| crystal | symmetry | case | theory | net moment [μB/atom] |
|---|---|---|---|---|
| U3O8 | Ama2 | - | r²SCAN+U | 0.00 |
| Ni3Si5P | P3m1, #156 | - | DFT (r2SCAN) | 0.00 |
| Sc2Zr2As3S | P4/mmm | - | DFT (r2SCAN) | 0.00 |
| silver metaniobate (AgNbO3) | Pnma, #62 | - | DFT (r2SCAN) | 0.00 |
| NaBeAs (sodium beryllium arsenide) | P4/nmm, #129 | - | hybrid DFT (HSE06) | 0.00 |
| LiTi3As2Te2 | R-3m, #166 | - | r²SCAN+rVV10 | 0.00 |
| AgFe2O4 (silver iron oxide) | C2/m, #12 | - | r²SCAN+U | 0.71 |
| ZnBr6 (zinc bromide) | I41/a, #88 | - | DFT (PBE) | 0.00 |
| Li2BeC (lithium beryllium carbide) | P63/mmc, #194 | - | DFT (r2SCAN) | 0.00 |
| CoGa intermetallic | Pm-3m, #221 | cell parameters taken from RuGa | DFT (PBE) | 0.13 |
| Bi2Th3O7Te2 | P-3m1, #164 | - | r²SCAN+rVV10 | 0.00 |
| AgInZrS4 (silver indium zirconium sulfide) | Imma, #74 | - | DFT (PBEsol) | 0.00 |